| Compound | Symmetry | Functional | Result |
|---|---|---|---|
| AuCu<sub>2</sub>Bi<sub>3</sub> | #164 | DFT (PBE) | conventional cell volume 287.6 Å³; number of formula units Z 2 |
| LaTa<sub>2</sub>O<sub>5</sub>N | #4 | r2SCAN meta-GGA | conventional cell volume (36 atoms) 472.0 Å³ |
| ZnNbPt2 | P4/mmm | LAK | conventional cell volume (4 atoms) 63.55 Å³; volume per atom 15.89 Å³ |
| AgNi | #221 | r2SCAN meta-GGA | conventional cell volume 27.51 Å³; number of formula units Z 1 |
| Ga<sub>5</sub>P<sub>2</sub>As<sub>3</sub> | #119 | HSE06 hybrid DFT | conventional cell volume 437.8 Å³; number of formula units Z 2; volume per atom 21.89 Å³ |
| KHS | #160 | optPBE-vdW | conventional cell volume (hexagonal axes, 9 atoms) 210.7 Å³ |
| ScCr<sub>2</sub>N<sub>3</sub> | #164 | r²SCAN+rVV10 | conventional cell volume 57.30 Å³; number of formula units Z 1 |
| AlZr2Sn | I4/mmm | HSE06 hybrid DFT | conventional cell volume 163.7 Å³; number of formula units Z 2 |